First-principles data

melt-quenched amorphous TaSiHfOx (Ta:Si:Hf = 70:17:13) / r2SCAN+rVV10 (remark: a learned potential made the glass) / density (d): 6.697 g/cm^3 / E-modulus: 81.791 GPa / average number of nearest neighbors per cation: 5.330 / mean bond length: 1.923 Å / ΔE_f: -3.071 eV per atom
MgCu2O4 in Imma, no. 74 / r²SCAN / shortest Cu–O distance: 1.87 Å / shortest Mg–O distance: 2.01 Å
CuFrCl3 in C2/c, no. 15 / HSE / theoretical smallest direct band-gap energy E_g,dir: 2.73 eV / theoretical band gap in the presence of spin-orbit coupling: 2.72 eV
Au2Cs6H3Cl in C2/m, no. 12 / r2SCAN+rVV10 / Cl 3p orbital occupancy per atom: 5.8 / occupied Cl 3p band centre relative to the VBM: -3.81 eV
CaSb10O10S6 in C2/c, S vacancy, site 8f at 0.2 0.48 0.97 / r2SCAN with HSE06 band edges (remark: further charges may be stable; The perfect crystal gains by a distortion that a defect or a carrier set off in another calculation, so it is probably unstable at 0 K, and these numbers are for the undistorted form) / zero-phonon energy for hole capture at a centre of charge +1: 1.50 eV
Ni6PtB3 in P21/m / r²SCAN / ε″ (interband, 0.5 eV): 84 / ε″ (interband, 0.75 eV): 61 / ε″ (interband, 1 eV): 43 / ε″ (interband, 1.25 eV): 33 / ε″ (interband, 1.5 eV): 28 / ε″ (interband, 2 eV): 20
ZnMg3S4 in P-43m, no. 215 / r2SCAN+rVV10 / K_0: 65 GPa
tetragonal Sn(101) grown on tetragonal Cu2CdGeSe4(103) / r2SCAN+rVV10 / minimum atom–atom distance between film and substrate: 2.64 Å / interfacial dipole energy: -0.85 eV
BiAlO3 in R3m, holes / HSE06 + SOC / thermoelectric power (TEP) at 900 K with doping of 1e+18 per cubic centimetre: 849 μV/K / thermoelectric power (TEP) at 900 K with doping of 1e+19 per cubic centimetre: 651 μV/K / thermoelectric power (TEP) at 900 K with doping of 1e+20 per cubic centimetre: 453 μV/K / thermoelectric power (TEP) at 900 K with doping of 1e+21 per cubic centimetre: 263 μV/K
LaSbO in I4/mmm, no. 139 / r²SCAN / stiffness coefficient c11: 141 GPa / stiffness coefficient c12: 70.8 GPa / stiffness coefficient c13: 39.9 GPa / stiffness coefficient c33: 130 GPa / stiffness coefficient c44: 18.8 GPa / stiffness coefficient c66: 73.2 GPa
B3 beryllium sulphide / HSE06+D3 / E_form: -1.2 eV per atom; vs measured: formation enthalpy = -234 kJ/mol, or -1.213 eV/atom (298 K)
V6SiSb in Pm-3 / r²SCAN / principal component of the electric field gradient at the vanadium site: -1.72 ×10²¹ V/m² / quadrupole asymmetry parameter for vanadium: 0.71 / magnitude of the V quadrupole coupling constant: 2.16 MHz / highest-frequency V NQR line: 0.438 MHz / principal component of the electric field gradient at the silicon site: 0.00 ×10²¹ V/m² / principal component of the electric field gradient at the antimony site: 0.00 ×10²¹ V/m²
K3OAt in Pm-3m, no. 221 / r2SCAN+rVV10 / mean K Bader volume: 22.0 Å³ / mean O Bader volume: 22.4 Å³ / mean At Bader volume: 60.7 Å³
Y3Co13Al2 in Cmmm / r²SCAN / E_form: -0.2 eV per atom
SnGe11Si4 in P1, neutral Ge vacancy (site 11 of 11), 32-atom cell / GGA-PBEsol / electronic density of states near the Fermi level (within about 0.4 eV): 0.194 states/eV per atom
GaS2H in Pna21, no. 33 / r²SCAN / conduction-band effective mass along b: 0.48 m₀ / m_e*[100]: 0.49 m₀ / electron effective mass m_e* along the c direction: 1.7 m₀
Ga4Pd2Sr3 in C2/m, no. 12 / r²SCAN / E_form: -0.6 eV per atom
SnScAuS3 in Cmcm, no. 63 / r²SCAN / root-mean-square displacement of Au along one axis at 298 K: 0.118 Å / root-mean-square displacement of Sc along one axis at 298 K: 0.116 Å / root-mean-square displacement of Sn along one axis at 298 K: 0.141 Å / root-mean-square displacement of S along one axis at 298 K: 0.103 Å
Ga7Ag3Mg in P3m1, no. 156 / r²SCAN (remark: elastically unstable) / stiffness coefficient c11: 70.3 GPa / stiffness coefficient c12: 73.9 GPa / stiffness coefficient c13: 55.9 GPa / stiffness coefficient c33: 112 GPa / stiffness coefficient c44: 15.2 GPa / stiffness coefficient c14: -2.4 GPa
Ga3Mg9Sr(010) slab in C2/m, no. 12, terminated by a half layer of SrMgGa over 2 Mg / r²SCAN / surface energy γ: 0.8 J/m2
Ag2Si2O5 in Pbcn, no. 60, holes in the valence band / HSE06 + SOC / thermoelectric power (TEP) at 300 K with doping of 1e+18 per cubic centimetre: 690 μV/K / thermoelectric power (TEP) at 300 K with doping of 1e+19 per cubic centimetre: 492 μV/K / thermoelectric power (TEP) at 300 K with doping of 1e+20 per cubic centimetre: 298 μV/K / thermoelectric power (TEP) at 300 K with doping of 1e+21 per cubic centimetre: 129 μV/K
W2CuSrO8 in P-1, no. 2 / r2SCAN+U / theoretical bandgap: 2.2 eV
amorphous Be0.8In0.2O1.1–GaN interface / r²SCAN (remark: a learned potential made the glass) / insulator density: 3.836 g/cm^3 / ε_∞ of the gate dielectric: 3.120
Cs4AgAuSb2 in C2/m / r2SCAN+rVV10 shifted to the HSE06 gap / theoretical E_onset − E_g: 0.20 eV / absorption threshold for vertical transitions at α = 10 μm⁻¹: 2.13 eV / optical absorption coefficient for vertical transitions at a wavelength of 589 nm: 6.0 per μm / ideal PCE at 0.5 μm absorber thickness (direct transitions only): 22.9 %